DFT results

| crystal | space group | system | method | result |
|---|---|---|---|---|
| PdScZr | Cmcm | - | r2SCAN | average Sc Bader charge 1.49 e; average Zr Bader charge 0.32 e; average Pd Bader charge -1.80 e |
| C10H8N6Se2Zn | Cmce | - | r²SCAN+rVV10 | ΔE_hull 270 meV/atom; energy of cohesion 4.83 eV atom⁻¹; mass density 2.24 g/cm^3 |
| alpha-Sn | Fd-3m | - | HSE06 + SOC | intrinsic Seebeck coefficient at 300 K with DOS scattering -62 μV K⁻¹; intrinsic Seebeck coefficient at 600 K with DOS scattering -53 μV K⁻¹; intrinsic Seebeck coefficient at 900 K with DOS scattering -50 μV K⁻¹ |
| Al2S4Yb | Cccm | T = 600 K | r2SCAN | 50% thermal conductivity accumulation frequency 120 cm⁻¹; 90% thermal conductivity accumulation frequency 317 cm⁻¹ |